{"compound": "Al2AsSb", "space_group": "Cm", "method": "DFT (r2SCAN)", "unit cell volume (16 atoms) [Å³]": 417.9, "volume per atom [Å³]": 26.12}
{"compound": "Rb2CdGeSe4", "space_group": "I-42m", "method": "r²SCAN+D3(BJ)", "volume of the unit cell (16 atoms) [Å³]": 463.6, "volume per atom [Å³]": 28.97}
{"compound": "orthorhombic CuGeO3", "space_group": "Pmma", "method": "r²SCAN+D3(BJ)", "remark": "not the ground state", "cell volume (Z = 2) [Å³]": 117.4}
{"compound": "MnCo2Ge", "space_group": "I4/mmm", "method": "hybrid DFT (HSE06)", "volume of the unit cell [Å³]": 94.03, "number of atoms in the cell": 8}